{"compound": "Sr3Zn2P4", "space_group": "C2/m", "method": "DFT (r2SCAN)", "elastic constant (C46) [GPa]": 6.2}
{"compound": "Hg2TeSe", "space_group": "P-4m2", "method": "r²SCAN+rVV10", "permittivity at 633 nm (ε1)": 9.2, "permittivity at 633 nm (ε2)": 9.6}
{"compound": "YHfNi", "space_group": "P4/nmm", "method": "DFT (r2SCAN)", "elastic constant (C11) [GPa]": 143, "elastic constant (C12) [GPa]": 62.4, "elastic constant (C13) [GPa]": 65.7, "elastic constant (C33) [GPa]": 145, "elastic constant (C44) [GPa]": 29.8, "elastic constant (C66) [GPa]": 43.8}
{"compound": "Ba3RuNb4O14F", "space_group": "P4bm", "system": "(1 1 1)-oriented surface", "method": "DFT (r2SCAN)", "surface energy [J/m²]": 0.90}
{"compound": "aluminium diboride", "space_group": "P6/mmm", "system": "at T = 300 K", "method": "DFT (r2SCAN)", "remark": "metallic, and in good metals electrons carry most of the heat; the lattice part leaves out scattering by electrons, so may be too high", "electronic thermal conductivity by Wiedemann Franz at 300 K [W/(m K)]": 180, "lattice thermal conductivity [W/(m K)]": 33, "isotopically pure lattice thermal conductivity [W/(m K)]": 36, "lattice thermal conductivity in 100 nm grains [W/(m K)]": 24, "lattice thermal diffusivity [mm²/s]": 11, "isochoric heat capacity [MJ/(m³ K)]": 3.10, "heat capacity weighted anharmonic linewidth percent of frequency": 1.4}
{"compound": "Ta5V", "space_group": "P4/mmm", "system": "ε_[110] = -3%, uniaxial", "method": "PET-OMat-S (machine-learned potential)", "remark": "without LO-TO splitting", "highest zone-center phonon frequency [cm⁻¹]": 198}
{"compound": "KZn2(BO3)Cl2", "space_group": "R32", "system": "point defect N_O", "method": "r²SCAN with HSE06 band edges", "unpaired electrons (charge 0)": 1, "unpaired electrons (charge -1)": 0.00}
{"compound": "La3AuN", "space_group": "Ima2", "method": "r²SCAN+rVV10", "mean Bader charge (La) [e]": 1.35, "mean Bader charge (Au) [e]": -2.23, "mean Bader charge (N) [e]": -1.83}
{"compound": "Ni2CuAl", "space_group": "I4/mmm", "method": "DFT (PBEsol)", "bulk modulus [GPa]": 188}
{"compound": "Na2OsO4", "space_group": "P-62m", "method": "r²SCAN + spin-orbit coupling", "remark": "The undoped crystal's own electrons and holes change the coefficient by 10 μV/K or more up to 10¹⁹ per cm³ at 600 K and up to 10²⁰ at 900 K, and the second set's often at heavier doping and lower temperature too. Those values hang on the gap, and on giving electrons and holes the same relaxation time. r2SCAN usually makes a gap too narrow. HSE06 gives these bands a gap of 1.79 eV", "undoped Seebeck coefficient with scattering by density of states (300 K) [μV/K]": 918, "undoped Seebeck coefficient with scattering by density of states (600 K) [μV/K]": 540, "undoped Seebeck coefficient with scattering by density of states (900 K) [μV/K]": 416}
{"compound": "Sr2Bi2O7", "space_group": "Imma", "system": "point defect O_i", "method": "hybrid DFT (HSE06)", "transition level above valence band (+2/+1) [eV]": 0.37, "transition level below conduction band (+2/+1) [eV]": 1.30, "transition level above valence band (+1/0) [eV]": 1.09, "transition level below conduction band (+1/0) [eV]": 0.58}
{"compound": "La6Ge2SbSe3", "space_group": "C2/m", "method": "r²SCAN+rVV10", "elastic constant (C11) [GPa]": 143, "elastic constant (C12) [GPa]": 23.1, "elastic constant (C13) [GPa]": 25.1, "elastic constant (C22) [GPa]": 114, "elastic constant (C23) [GPa]": 59.1, "elastic constant (C33) [GPa]": 108}
{"compound": "AlCrV2O6", "space_group": "R3", "method": "r²SCAN+U", "elastic constant (C15) [GPa]": 23.4}
{"compound": "wurtzite-derived cadmium germanium nitride", "system": "point defect Fe_Ge", "method": "r²SCAN with HSE06 band edges", "remark": "further charges may be stable", "zero phonon line (electron capture at charge +2) [eV]": 1.42, "relaxation energy (electron capture at charge +2) [eV]": 0.27, "mean phonon energy (electron capture at charge +2) [meV]": 75, "lower bound on the Huang Rhys factor (electron capture at charge +2)": 3.7, "classical barrier to nonradiative capture (electron capture at charge +2) [eV]": 1.19, "emission peak if radiative (electron capture at charge +2) [eV]": 1.14}
{"compound": "delafossite silver indium oxide", "space_group": "R-3m", "method": "DFT (r2SCAN)", "rms displacement along one axis at 298 K (Ag) [Å]": 0.120, "rms displacement along one axis at 298 K (In) [Å]": 0.076, "rms displacement along one axis at 298 K (O) [Å]": 0.083}
{"compound": "Rb3K2TlI6", "space_group": "C2/m", "method": "r²SCAN+rVV10", "electrons per atom (filled shells, Tl 6p)": 0.9, "electrons per atom (filled shells, I 5p)": 5.7, "band centre from the valence band top (filled shells, I 5p) [eV]": -0.94}